Calculated properties

Formula & Space group & System & Method & Remark & Result \\
\hline
MgCd$_2$S$_2$Te & #156 & - & SevenNet-l3i5 (machine-learned potential) & - & isotropic shear modulus μ (Hill approximation) 15.30 GPa; VRH Young's modulus 41.18 GPa; elastic constant C$_{11}$ 67.69 GPa; elastic constant C$_{12}$ 33.99 GPa; elastic constant C$_{13}$ 30.76 GPa; elastic constant C$_{33}$ 74.60 GPa \\
ZnB2SiO6 & R-3, #148 & - & CHGNet 0.3.0 (machine-learned potential) & - & isotropic shear modulus μ (Hill approximation) 84.99 GPa; VRH Young's modulus 222.1 GPa; elastic constant C$_{11}$ 445.0 GPa; elastic constant C$_{12}$ 168.5 GPa; elastic constant C$_{13}$ 98.71 GPa; elastic constant C$_{33}$ 226.2 GPa \\
Ta$_4$Ag & #87 & - & SevenNet-l3i5 (machine-learned potential) & doubtful: it relaxed to a cell whose proportions differ from the given one's by over 8% & isotropic shear modulus μ (Hill approximation) 30.26 GPa; VRH Young's modulus 85.23 GPa; elastic constant C$_{11}$ 191.9 GPa; elastic constant C$_{12}$ 113.1 GPa; elastic constant C$_{13}$ 151.4 GPa; elastic constant C$_{33}$ 195.4 GPa \\
Li2Sc2STe3 & C2 & - & MACE-MPA-0 (machine-learned potential) & - & isotropic shear modulus μ (Hill approximation) 7.26 GPa; VRH Young's modulus 19.55 GPa; Hill-averaged Poisson ratio 0.345; longitudinal sound speed in the polycrystalline material 2.992 km/s; transverse wave speed c$_T$ in a polycrystalline solid 1.454 km/s; Debye temperature Θ$_D$ from the average sound velocity 154.3 K \\
Mn3CuIn4 & I4/mmm & - & SevenNet-0 (machine-learned potential) & not the ground state & isotropic shear modulus μ (Hill approximation) 22.12 GPa; VRH Young's modulus 60.34 GPa; highest zone-center phonon frequency of the computed cell 199.6 cm⁻¹; E$_{mix}$ (ref. MnIn and CuIn, both P4/mmm) 13.26 meV/atom; Hill-averaged Poisson ratio 0.364; longitudinal sound speed in the polycrystalline material 3.592 km/s \\
Mn$_2$Zr$_2$CSi$_2$ & #139 & - & DFT (r2SCAN) & doubtful & isotropic shear modulus μ (Hill approximation) 94.84 GPa; VRH Young's modulus 230.2 GPa; elastic constant C$_{11}$ 276.4 GPa; elastic constant C$_{12}$ 85.93 GPa; elastic constant C$_{13}$ 39.57 GPa; elastic constant C$_{33}$ 323.9 GPa \\
MgHg$_2$S$_3$ & #44 & - & PET-OMat-S (machine-learned potential) & - & isotropic shear modulus μ (Hill approximation) 17.54 GPa; VRH Young's modulus 47.22 GPa; Hill-averaged Poisson ratio 0.346; longitudinal sound speed in the polycrystalline material 3.630 km/s; transverse wave speed c$_T$ in a polycrystalline solid 1.762 km/s; Debye temperature Θ$_D$ from the average sound velocity 200.2 K \\
Cd2HgS2Te & I-4m2 & - & PET-OMat-S (machine-learned potential) & - & isotropic shear modulus μ (Hill approximation) 14.76 GPa; VRH Young's modulus 39.90 GPa; elastic constant C$_{11}$ 74.05 GPa; elastic constant C$_{12}$ 24.71 GPa; elastic constant C$_{13}$ 38.29 GPa; elastic constant C$_{33}$ 54.79 GPa \\
Ba$_4$TiRu$_3$O$_{12}$ & #166 & - & MACE-MPA-0 (machine-learned potential) & - & isotropic shear modulus μ (Hill approximation) 43.36 GPa; VRH Young's modulus 114.6 GPa; elastic constant C$_{11}$ 177.3 GPa; elastic constant C$_{12}$ 72.22 GPa; elastic constant C$_{13}$ 66.11 GPa; elastic constant C$_{33}$ 201.8 GPa \\
Cu3Au-type VPt$_3$ & - & - & MACE-MPA-0 (machine-learned potential) & - & isotropic shear modulus μ (Hill approximation) 116.2 GPa; VRH Young's modulus 302.9 GPa; elastic constant C$_{11}$ 374.3 GPa; elastic constant C$_{12}$ 197.2 GPa; elastic constant C$_{44}$ 139.4 GPa; Hill-averaged Poisson ratio 0.303 \\
B$_7$N$_4$P$_3$ & #119 & - & GFN1-xTB (tight binding) & - & isotropic shear modulus μ (Hill approximation) 208.0 GPa; VRH Young's modulus 492.7 GPa; elastic constant C$_{11}$ 570.1 GPa; elastic constant C$_{12}$ 65.52 GPa; elastic constant C$_{13}$ 144.1 GPa \\
Sr4CaCdP2Bi2 & P4/mmm & - & DFT-PBEsol & - & isotropic shear modulus μ (Hill approximation) 22.37 GPa; VRH Young's modulus 55.81 GPa; elastic constant C$_{11}$ 86.47 GPa; elastic constant C$_{12}$ 9.83 GPa; elastic constant C$_{13}$ 9.79 GPa; elastic constant C$_{33}$ 100.5 GPa \\
Co3Pd2Ni3 & P3m1 & - & EAM (force field) & - & isotropic shear modulus μ (Hill approximation) 55.12 GPa; VRH Young's modulus 148.2 GPa; elastic constant C$_{11}$ 246.6 GPa; elastic constant C$_{12}$ 140.5 GPa; elastic constant C$_{13}$ 100.2 GPa; elastic constant C$_{33}$ 254.3 GPa \\
La$_2$GeBr$_2$ & #12 & - & MACE-MPA-0+D3(BJ) (machine-learned potential) & - & isotropic shear modulus μ (Hill approximation) 9.27 GPa; VRH Young's modulus 24.15 GPa; Hill-averaged Poisson ratio 0.303 \\
PbSnMgTe$_3$ & #12 & C2 order with 57% unlike pairs & MACE-MPA-0 (machine-learned potential) & - & isotropic shear modulus μ (Hill approximation) 21.04 GPa; VRH Young's modulus 53.45 GPa; highest zone-center phonon frequency of the computed cell 167.6 cm⁻¹; Hill-averaged Poisson ratio 0.271; longitudinal sound speed in the polycrystalline material 3.229 km/s; transverse wave speed c$_T$ in a polycrystalline solid 1.811 km/s \\
SrCaMg$_4$Si$_2$Sn$_2$ & #38 & - & PET-MAD-S 1.6 (machine-learned potential) & - & isotropic shear modulus μ (Hill approximation) 29.96 GPa; VRH Young's modulus 74.24 GPa; Hill-averaged Poisson ratio 0.239; longitudinal sound speed in the polycrystalline material 4.984 km/s; transverse wave speed c$_T$ in a polycrystalline solid 2.919 km/s; Debye temperature Θ$_D$ from the average sound velocity 331.8 K \\
Na$_2$Au$_2$Ba$_2$TeSe$_3$ & #1 & - & PET-OMat-S (machine-learned potential) & - & isotropic shear modulus μ (Hill approximation) 9.71 GPa; VRH Young's modulus 25.89 GPa; highest zone-center phonon frequency of the computed cell 223.5 cm⁻¹; E$_{mix}$ (ref. NaAuBaSe$_2$ and NaAuBaTe$_2$, both P2/c) 5.062 meV/atom; Hill-averaged Poisson ratio 0.333; longitudinal sound speed in the polycrystalline material 2.647 km/s \\
Ba$_2$Al$_2$Se$_5$ & #164 & - & vdW-DF3-opt1 & - & isotropic shear modulus μ (Hill approximation) 10.30 GPa; VRH Young's modulus 28.65 GPa; elastic constant C$_{11}$ 45.17 GPa; elastic constant C$_{12}$ 39.53 GPa; elastic constant C$_{13}$ 38.74 GPa \\
ScZrNO$_2$ & #74 & - & MACE-MPA-0 (machine-learned potential) & - & isotropic shear modulus μ (Hill approximation) 78.10 GPa; VRH Young's modulus 205.4 GPa; Hill-averaged Poisson ratio 0.315; longitudinal sound speed in the polycrystalline material 7.831 km/s; transverse wave speed c$_T$ in a polycrystalline solid 4.069 km/s; Debye temperature Θ$_D$ from the average sound velocity 579.2 K \\
ZrAl$_2$Si & #63 & - & PET-MAD-S 1.6 (machine-learned potential) & - & isotropic shear modulus μ (Hill approximation) 57.11 GPa; VRH Young's modulus 144.7 GPa; Hill-averaged Poisson ratio 0.266; longitudinal sound speed in the polycrystalline material 6.476 km/s; transverse wave speed c$_T$ in a polycrystalline solid 3.655 km/s; Debye temperature Θ$_D$ from the average sound velocity 472.4 K \\
Ag$_2$HfCl$_6$ & #162 & - & rVV10 & - & isotropic shear modulus μ (Hill approximation) 5.50 GPa; VRH Young's modulus 15.11 GPa; elastic constant C$_{11}$ 39.06 GPa; elastic constant C$_{12}$ 23.47 GPa; elastic constant C$_{13}$ 9.29 GPa; elastic constant C$_{33}$ 26.73 GPa \\
MgAlY$_6$C$_2$ & #123 & 1 + 1 superlattice & MACE-MPA-0 (machine-learned potential) & - & isotropic shear modulus μ (Hill approximation) 48.53 GPa; VRH Young's modulus 118.6 GPa; Hill-averaged Poisson ratio 0.222; longitudinal sound speed in the polycrystalline material 5.649 km/s; transverse wave speed c$_T$ in a polycrystalline solid 3.376 km/s; Debye temperature Θ$_D$ from the average sound velocity 387.0 K \\
RaMg$_2$TeS$_2$ & #71 & - & PET-MAD-S 1.6 (machine-learned potential) & - & isotropic shear modulus μ (Hill approximation) 23.71 GPa; VRH Young's modulus 60.64 GPa; Hill-averaged Poisson ratio 0.279; longitudinal sound speed in the polycrystalline material 4.053 km/s; transverse wave speed c$_T$ in a polycrystalline solid 2.245 km/s; Debye temperature Θ$_D$ from the average sound velocity 246.9 K \\
LuScCl$_4$Br$_2$ & #5 & - & rev-vdW-DF2 & - & isotropic shear modulus μ (Hill approximation) 8.02 GPa; VRH Young's modulus 20.64 GPa; highest zone-center phonon frequency of the computed cell 301.5 cm⁻¹; E$_{mix}$ (ref. ScCl$_2$Br and LuCl$_2$Br, both C2/m) 1.502 meV/atom; Hill-averaged Poisson ratio 0.287 \\
Ga$_4$As$_3$Sb & #115 & - & PET-OMAD-S (machine-learned potential) & - & isotropic shear modulus μ (Hill approximation) 34.73 GPa; VRH Young's modulus 86.78 GPa; elastic constant C$_{11}$ 110.3 GPa; elastic constant C$_{12}$ 20.72 GPa; elastic constant C$_{13}$ 42.04 GPa; elastic constant C$_{33}$ 88.97 GPa \\
Ba2AgCuO4 & P4/mmm & - & SevenNet-0 (machine-learned potential) & - & isotropic shear modulus μ (Hill approximation) 19.25 GPa; VRH Young's modulus 53.26 GPa; elastic constant C$_{11}$ 162.0 GPa; elastic constant C$_{12}$ 45.48 GPa; elastic constant C$_{13}$ 41.38 GPa; elastic constant C$_{33}$ 115.7 GPa \\
HgZnTe2 & P63mc & - & Stillinger-Weber (force field) & - & isotropic shear modulus μ (Hill approximation) 17.08 GPa; VRH Young's modulus 45.81 GPa; elastic constant C$_{11}$ 77.63 GPa; elastic constant C$_{12}$ 38.72 GPa; elastic constant C$_{13}$ 32.91 GPa; elastic constant C$_{33}$ 69.34 GPa \\
BaIrAlO$_6$ & #162 & - & SevenNet-l3i5 (machine-learned potential) & - & isotropic shear modulus μ (Hill approximation) 29.34 GPa; VRH Young's modulus 77.76 GPa; highest zone-center phonon frequency of the computed cell 615.8 cm⁻¹; total energy with respect to the P312-ordered phase 106.6 meV/atom; Hill-averaged Poisson ratio 0.325; longitudinal sound speed in the polycrystalline material 4.481 km/s \\
CdAs2 & I4122 & - & PET-OMAD-S (machine-learned potential) & - & isotropic shear modulus μ (Hill approximation) 18.70 GPa; VRH Young's modulus 48.74 GPa; elastic constant C$_{11}$ 46.81 GPa; elastic constant C$_{12}$ 33.77 GPa; elastic constant C$_{13}$ 35.67 GPa; elastic constant C$_{33}$ 80.58 GPa \\
Li$_4$Zn$_3$ & #166 & started as C2/m & PET-OMAD-S (machine-learned potential) & - & isotropic shear modulus μ (Hill approximation) 21.74 GPa; VRH Young's modulus 55.07 GPa; ΔE relative to I4/mmm -56.59 meV/atom; Hill-averaged Poisson ratio 0.266; longitudinal sound speed in the polycrystalline material 4.287 km/s; transverse wave speed c$_T$ in a polycrystalline solid 2.419 km/s \\
NaAlAg2Cl6 & R3 & at 6 GPa & MACE-MPA-0 (machine-learned potential) & doubtful & isotropic shear modulus μ (Hill approximation) 15.20 GPa; VRH Young's modulus 41.88 GPa; Hill-averaged Poisson ratio 0.378; longitudinal sound speed in the polycrystalline material 4.448 km/s; transverse wave speed c$_T$ in a polycrystalline solid 1.970 km/s; Debye temperature Θ$_D$ from the average sound velocity 242.7 K \\
CsRbHfBr$_6$ & #82 & - & DFT-PBEsol & - & isotropic shear modulus μ (Hill approximation) 6.32 GPa; VRH Young's modulus 16.08 GPa; highest zone-center phonon frequency of the computed cell 199.5 cm⁻¹; E$_{mix}$ (ref. Rb$_2$HfBr$_6$ and Cs$_2$HfBr$_6$, both I4/m) 1.069 meV/atom; Hill-averaged Poisson ratio 0.271; longitudinal sound speed in the polycrystalline material 2.057 km/s \\